r²SCAN run on Pr3Ir7Ga2 in R-3m finished: bulk modulus = 193 GPa
r²SCAN run on AuCu6Si in Amm2, #38 finished: bulk modulus = 161 GPa
PBEsol run on PbSi6C7 in I-4m2 finished: bulk modulus = 201 GPa
r²SCAN run on Sr3Pd6Bi2Sb in P-3m1 finished: bulk modulus = 48 GPa
r²SCAN run on Sn3Pt2NiY3 in P-62m, #189 finished: bulk modulus = 112 GPa
r²SCAN run on Rh3PtAg3O8 in C2/m, #12 finished: bulk modulus = 137 GPa
r²SCAN run on Ni6SiB in Pmc2_1, #26 finished: bulk modulus = 222 GPa
r²SCAN run on Ni2LaBaAs2 in P-3m1, #164 finished: bulk modulus = 82 GPa
r²SCAN run on Ga8Co2Mn in Cmmm, #65 finished: bulk modulus = 91 GPa
r²SCAN run on Pt2Ni6V in C2/m, #12 finished: bulk modulus = 227 GPa
r²SCAN run on CrCoP2 in P21/m finished: bulk modulus = 126 GPa
r2SCAN+rVV10 run on Ga2AgPSe2 in I-4m2, #119 finished: bulk modulus = 69 GPa
r²SCAN run on CuZr6O in P-1, #2 finished: bulk modulus = 115 GPa
r²SCAN run on Sn3Zn3Y2 in Pmmm, #47 finished: bulk modulus = 67 GPa
r2SCAN+rVV10 run on La6Sb3P2Te in C2/m, #12 finished: bulk modulus = 64 GPa
r²SCAN run on Ca2RhPt3Sn4 in P-4m2 finished: bulk modulus = 100 GPa
r²SCAN run on BiP4O12 in C2/c, #15 finished: bulk modulus = 42 GPa
r²SCAN run on Sn3Pd2RhSc3 in P-62m, #189 finished: bulk modulus = 120 GPa
r²SCAN run on Ti6ZnSn in Pm-3 finished: bulk modulus = 112 GPa
r²SCAN run on CoBaN in P4/mmm, #123 finished: bulk modulus = 81 GPa
r²SCAN run on LaIr in P63/mmc finished: bulk modulus = 100 GPa
r2SCAN+U run on barbosalite (Fe3P2O10H2) finished: bulk modulus = 103 GPa
r²SCAN run on Heusler Cu2HfAl in Fm-3m finished: bulk modulus = 149 GPa
EAM (force field) run on Al7Ag in Cmmm, #65 finished: bulk modulus = 88 GPa
r²SCAN run on Pt6Y2Si in R-3m, #166 finished: bulk modulus = 183 GPa
r²SCAN run on Ni5Ca in P6/mmm, #191 finished: bulk modulus = 139 GPa
r²SCAN run on TiMnN in P4/nmm, #129 finished: bulk modulus = 156 GPa
r²SCAN run on Al3Ru4P in Pmmm, #47 finished: bulk modulus = 231 GPa
r²SCAN run on NdOCl in P4/nmm finished: bulk modulus = 84 GPa
PBEsol run on AlGa3N2AsSb in Pmm2 finished: bulk modulus = 90 GPa
r²SCAN run on Al2Zn5Au5 in R-3m, #166 finished: bulk modulus = 109 GPa
r²SCAN run on PdOsSb6 in C2/m, #12 finished: bulk modulus = 95 GPa